Formula & Space group & Functional & Result \\
\hline
Pb3SSeTe & I4mm & r2SCAN & unit-cell volume (12 atoms) 371.5 Å³; volume per atom 30.96 Å³ \\
Cd3SSe2 & P-3m1 & MACE-MPA-0 (machine-learned potential) & unit-cell volume 136.3 Å³; number of formula units Z 1; volume per atom 22.72 Å³ \\
Ti2GeSi2 & Immm & TM & unit-cell volume 151.0 Å³; number of formula units Z 2 \\
Mg4STe3 & Amm2 & HISS & unit-cell volume (16 atoms) 487.3 Å³; volume per atom 30.46 Å³ \\
Ti$_{3}$MoGa$_{2}$ & P4/mmm & PET-MAD-S 1.6 (machine-learned potential) & unit-cell volume 94.60 Å³; number of atoms in the cell 6 \\
ZnS & P42/mnm & r2SCAN+rVV10 & unit-cell volume 162.6 Å³; number of atoms in the cell 8; volume per atom 20.32 Å³ \\
HfSe2 & Fddd & SG4 & unit-cell volume (Z = 24) 1778 Å³ \\
Ba$_{3}$NiO$_{5}$ & I4/mcm & r2SCAN & unit-cell volume (Z = 4) 612.7 Å³ \\
SnSi$_{4}$C & Imm2 & r2SCAN & unit-cell volume (12 atoms) 222.2 Å³ \\
NaCl-type LiH & - & PET-OMAD-S (machine-learned potential) & unit-cell volume (8 atoms) 62.40 Å³; volume per atom 7.799 Å³ \\
BaSr$_{3}$S$_{4}$ & P4/mmm & PET-OMat-S (machine-learned potential) & unit-cell volume 235.6 Å³; number of atoms in the cell 8; volume per atom 29.45 Å³ \\
TaNb$_{2}$VO$_{10}$ & P-4 & PBEsol & unit-cell volume (14 atoms) 189.7 Å³ \\
Ga$_{4}$NPAs$_{2}$ & I-4 & BLYP & unit-cell volume 332.2 Å³; number of formula units Z 2 \\
CuPt-ordered InGaSb$_{2}$ & - & PET-MAD-S 1.6 (machine-learned potential) & unit-cell volume (hexagonal axes, 12 atoms) 384.0 Å³ \\
RbSrBr$_{2}$I & P4/mmm & PBE+SOC & unit-cell volume 232.9 Å³; number of atoms in the cell 5; volume per atom 46.59 Å³ \\
AcAgSO$_{6}$ & P312 & MACE-MPA-0 (machine-learned potential) & unit-cell volume 122.7 Å³; number of formula units Z 1 \\
Be$_{2}$PdZnAl$_{2}$ & Pm & PBE & unit-cell volume 174.4 Å³; number of formula units Z 2 \\
Al2NiAg & R3m & MACE-MPA-0 (machine-learned potential) & unit-cell volume (hexagonal axes, 12 atoms) 180.6 Å³; volume per atom 15.05 Å³ \\
Heusler Co$_{2}$ZnGe & - & r2SCAN & unit-cell volume 184.3 Å³; number of atoms in the cell 16 \\
CoRh$_{2}$Au & I-4m2 & HSE06 & unit-cell volume (8 atoms) 117.4 Å³; volume per atom 14.68 Å³ \\
Sr2SeBr2 & R-3m & r2SCAN+D3(BJ) & unit-cell volume (hexagonal axes, 15 atoms) 511.2 Å³ \\
h-TiAl$_{2}$ & - & PBE & unit-cell volume (Z = 4) 191.2 Å³ \\
Hf3ZrO8 & P-4m2 & PBEsol & unit-cell volume 130.4 Å³; number of formula units Z 1; volume per atom 10.87 Å³ \\
ScHfSn & P4/nmm & PBEsol & unit-cell volume (6 atoms) 135.7 Å³; volume per atom 22.61 Å³ \\
Ru$_{2}$Rh$_{4}$Pt$_{3}$B & C2/m & r2SCAN & unit-cell volume (Z = 2) 271.6 Å³; volume per atom 13.58 Å³ \\
Na$_{5}$BrI$_{4}$ & I4/mmm & r2SCAN & unit-cell volume (20 atoms) 647.3 Å³; volume per atom 32.37 Å³ \\
CaIr$_{5}$B$_{4}$ & Fmm2 & PBE & unit-cell volume 602.8 Å³; number of formula units Z 4 \\
CaCoRuGe$_{2}$ & C2 & PBEsol & unit-cell volume (Z = 6) 504.5 Å³; volume per atom 16.82 Å³ \\
MnMoN$_{2}$ & R3m & r2SCAN & unit-cell volume (hexagonal axes, Z = 3) 120.1 Å³ \\
WSb2F & P1 & r2SCAN+rVV10 & unit-cell volume 1712 Å³; number of formula units Z 19 \\
Bi$_{5}$S$_{7}$ & C2/m & r2SCAN+rVV10 & unit-cell volume (Z = 2) 616.6 Å³ \\
TlPuCl$_{5}$ & C2/c & r2SCAN+U & unit-cell volume 947.8 Å³; number of atoms in the cell 28; volume per atom 33.85 Å³ \\